Computed values

[PBEsol] ReInAl2 [I4/mmm]: lowest Γ-point phonon frequency excluding acoustic modes (imaginary reported as negative) = 72.44 cm^-1
[r²SCAN] BaAg2GeSSe3 [P1]: lowest Γ-point phonon frequency excluding acoustic modes (imaginary reported as negative) = 35.73 cm^-1
[PBEsol] MgCd2Te3 [Cmc21, #36], -2.25% axial strain along [001] at fixed cross-section: lowest Γ-point phonon frequency excluding acoustic modes (imaginary reported as negative) = 25.91 cm^-1, direction-averaged optical dielectric constant = 7.276, directionally averaged long-wavelength refractive index = 2.697
[bond-order (force field)] zinc-blende CdSe [F-43m, #216], (110)-plane biaxial strain: -2%: lowest Γ-point phonon frequency excluding acoustic modes (imaginary reported as negative) = 231.3 cm^-1
[SevenNet-0+D3(BJ) (machine-learned potential)] F [Fmmm, #69], at p = 2 GPa: lowest Γ-point phonon frequency excluding acoustic modes (imaginary reported as negative) = 136.4 cm^-1
[BLYP] CsIO3 [R3m, #160], (0001)-plane biaxial strain: -1.6%: lowest Γ-point phonon frequency excluding acoustic modes (imaginary reported as negative) = 65.39 cm^-1
[LDA] Ca3AlO [Pm-3m, #221], +1% [110] uniaxial strain: lowest Γ-point phonon frequency excluding acoustic modes (imaginary reported as negative) = 144.9 cm^-1
[PBEsol] ordered In0.4Al0.6P [I-4m2, #119]: lowest Γ-point phonon frequency excluding acoustic modes (imaginary reported as negative) = 57.28 cm^-1, direction-averaged optical dielectric constant = 9.279, directionally averaged long-wavelength refractive index = 3.046
[BEEF-vdW] InGeSb2 [R-3m]: lowest Γ-point phonon frequency excluding acoustic modes (imaginary reported as negative) = 72.58 cm^-1
[HISS] Pd2Cd3 [P-3m1, #164]: lowest Γ-point phonon frequency excluding acoustic modes (imaginary reported as negative) = 82.17 cm^-1
[PBEsol] Li2N3Br [P4/mbm, #127]: lowest Γ-point phonon frequency excluding acoustic modes (imaginary reported as negative) = -117.2 cm^-1, direction-averaged optical dielectric constant = 3.448, directionally averaged long-wavelength refractive index = 1.857, ne − no = -0.244
[SevenNet-l3i5 (machine-learned potential)] La2O2Te [P-3m1]: lowest Γ-point phonon frequency excluding acoustic modes (imaginary reported as negative) = 81.15 cm^-1